DFT results

LaBiGa2O6 (Cmc21) by r2SCAN => unit cell volume (Z = 4) 474.4 Å³
PtNi (P-3m1) by SevenNet-l3i5 (machine-learned potential) => unit-cell volume (4 atoms) 56.99 Å³
cubic ZrIr7 (Fm-3m) by MACE-MPA-0 (machine-learned potential) => unit cell volume (Z = 4) 483.2 Å³
monoclinic SrPtSi (P21/c) by r2SCAN => unit cell volume 275.8 Å³, number of atoms in the cell 12
rhombohedral KAg2AsCl6 (R-3) by WC => unit-cell volume (hexagonal axes, 30 atoms) 845.4 Å³
AgCdAlTe3 (C2221) by r²SCAN+rVV10 => conventional cell volume (Z = 4) 758.4 Å³
rhombohedral K3Y3SnS8 (R-3m) by r²SCAN+rVV10 => cell volume V (hexagonal axes, Z = 3) 1200 Å³
triclinic Ag2CuPuCl8 (P-1) by r²SCAN+U+rVV10 => volume of the conventional unit cell 287.4 Å³, number of formula units Z 1
hexagonal lanthanum nitride (P63/mmc) by AM05 => conventional cell volume 84.28 Å³, number of formula units Z 2
cubic TaIrCu4 (F-43m) by r2SCAN => cell volume 301.2 Å³, number of atoms in the cell 24
orthorhombic In4PAs3 (Cmm2) by PBE => unit cell volume 921.5 Å³, number of atoms in the cell 32
trigonal Ba3Ta2CrO9 (P-3m1) by PBEsol => volume of the unit cell 194.8 Å³, number of formula units Z 1
orthorhombic KV2O4 (Pmmn) by r²SCANh => unit-cell volume 376.6 Å³, number of atoms in the cell 28, volume per atom 13.45 Å³
WTiSe2Te2 (P3m1) by r²SCAN+D3(BJ) => unit-cell volume (6 atoms) 143.0 Å³
orthorhombic lead bromochloride (Pnma) by r²SCAN+rVV10 => unit cell volume (Z = 4) 325.4 Å³
rhombohedral Sc4PdPt2Au (R-3m) by r2SCAN => cell volume (hexagonal axes) 435.8 Å³, number of atoms in the cell 24
Cu (Fm-3m) by SevenNet-l3i5 (machine-learned potential) => volume of the unit cell (4 atoms) 47.17 Å³
rhombohedral Ta2V3Fe (R-3m) by PET-OMat-S (machine-learned potential) => conventional cell volume (hexagonal axes) 262.4 Å³, number of formula units Z 3
AlB2-type VB2 (P6/mmm) by PBE => unit cell volume (Z = 1) 23.63 Å³
orthorhombic WMoRhCu (Pmmm) by MACE-MPA-0 (machine-learned potential) => unit-cell volume (4 atoms) 57.66 Å³
orthorhombic La2NiCuSi4 (Amm2) by MACE-MPA-0 (machine-learned potential) => unit cell volume 295.7 Å³, number of atoms in the cell 16
SrHI3O9 (P21/c) by HSE06+D3 => cell volume 805.8 Å³, number of atoms in the cell 56
trigonal AgRuS3 (P3m1) by r²SCAN+rVV10 => cell volume V (5 atoms) 87.90 Å³
monoclinic RbNiMnS3 (P21/m) by r2SCAN => unit cell volume (Z = 2) 273.0 Å³